{"compound": "SiTe (silicon monotelluride)", "space_group": "Cmc2₁", "method": "HSE06+D3", "calculated minimum direct band gap [eV]": 1.26, "calculated band gap including spin-orbit coupling [eV]": 1.03, "density [g/cm³]": 4.89, "energy above the convex hull of competing phases [meV/atom]": 40, "expt.": "SiTe (amorphous): optical gap = 1.24 eV (mobility edge to mobility edge transition, pump-probe reflectivity)"}
{"compound": "Cs₈Au₃Br₄", "space_group": "C2/m", "method": "r2SCAN+rVV10", "C46 [GPa]": 0.2}
{"compound": "Na4Pd3PaO8", "space_group": "C2/m", "method": "DFT (r2SCAN)", "net spin moment with SOC [μB per formula unit]": 0.99}
{"compound": "KNi2Te2", "space_group": "Fmmm", "method": "LAK", "calculated bandgap [eV]": 0.00}
{"compound": "Ca₂IrPdN", "space_group": "P4/mmm", "method": "DFT (r2SCAN)", "mean atomic volume [A^3/atom]": 18.6}
{"compound": "AcAl(PO4)2", "space_group": "C2/m", "method": "DFT (r2SCAN)", "formation energy relative to the convex hull [meV/atom]": 13, "E_coh [eV atom⁻¹]": 6.13, "density [g/cm³]": 4.94, "formation energy E_f calculated with spin–orbit coupling (SOC) [eV atom⁻¹]": -3.082}
{"compound": "Pd3PtAg2", "space_group": "P21/m", "method": "DFT (r2SCAN)", "L* value": 84, "colour parameter a*": 0.00, "CIE 1976 b* coordinate": 5, "colour coordinate C* (CIELAB)": 5}
{"compound": "AgMn2S4", "space_group": "P2/m", "method": "DFT (r2SCAN)", "mean atomic volume [A^3/atom]": 19.2}
{"compound": "FrLi(NH₂)₂", "space_group": "P6₂22", "method": "DFT (r2SCAN)", "formation energy relative to the convex hull [meV/atom]": 0.0, "density [g/cm³]": 4.33, "formation energy E_f calculated with spin–orbit coupling (SOC) [eV atom⁻¹]": -0.488}
{"compound": "C₉H₁₂Cl₂CuN₄", "space_group": "P1̄", "method": "r2SCAN+rVV10", "mean atomic volume [A^3/atom]": 10.1}
{"compound": "TiCoIrSi", "space_group": "F-43m", "method": "DFT (r2SCAN)", "formation energy relative to the convex hull [meV/atom]": 24, "E_coh [eV atom⁻¹]": 6.09, "density [g/cm³]": 10.4, "formation energy E_f calculated with spin–orbit coupling (SOC) [eV atom⁻¹]": -0.787}
{"compound": "CdSbAs", "space_group": "P3m1", "method": "DFT (PBEsol)", "softest optical mode frequency at q = 0 (negative if unstable) [cm^-1]": 94.71}